First-principles data

LiAgCl₂ in #166 by GGA-PBE -> volume of the conventional unit cell (hexagonal axes) 237.2 Å³, number of atoms in the cell 12
SnNi₃ in #139 by r2SCAN+rVV10 -> volume of the conventional unit cell 198.9 Å³, number of formula units Z 4, volume per atom 12.43 Å³
Li4YAs2 in R-3m by GGA-PBEsol -> volume of the conventional unit cell (hexagonal axes) 345.9 Å³, number of atoms in the cell 21, volume per atom 16.47 Å³
RuRh₃ in #187 by SevenNet-0 (machine-learned potential) -> volume of the conventional unit cell (Z = 1) 57.02 Å³
Ni₃Au in #221 by MACE-MPA-0 (machine-learned potential) -> volume of the conventional unit cell 50.70 Å³, number of atoms in the cell 4
LiPdGa₆ in #123 by GGA-PBE -> volume of the conventional unit cell (8 atoms) 151.1 Å³, volume per atom 18.88 Å³
GaAl₃N₄ in #115 by rSCAN -> volume of the conventional unit cell (8 atoms) 85.00 Å³, volume per atom 10.63 Å³
cubic perovskite strontium metasilicate by GGA-PBEsol -> volume of the conventional unit cell 48.94 Å³, number of atoms in the cell 5
CuGe₃Te₄ in #65 by PET-MAD-S 1.6 (machine-learned potential) -> volume of the conventional unit cell 397.0 Å³, number of atoms in the cell 16
LaTb2Se4 in Cmcm by r2SCAN+rVV10 -> volume of the conventional unit cell (28 atoms) 754.3 Å³
Ca4BiI5 in C2/m by r2SCAN+rVV10 -> volume of the conventional unit cell 767.0 Å³, number of atoms in the cell 20, volume per atom 38.35 Å³
As₃Cl₁₄Br in #87 by HSE06 -> volume of the conventional unit cell (36 atoms) 1075 Å³, volume per atom 29.85 Å³
AgCu₂PS₄ in #31 by r²SCAN -> volume of the conventional unit cell (16 atoms) 295.5 Å³
In₃GaP₃Sb in #8 by GGA-PBEsol -> volume of the conventional unit cell 416.4 Å³, number of formula units Z 2
TiGeO₃ in #148 by r²SCAN -> volume of the conventional unit cell (hexagonal axes, Z = 6) 435.3 Å³
BaAu₉Zn₃ in #12 by r²SCAN -> volume of the conventional unit cell 485.2 Å³, number of atoms in the cell 26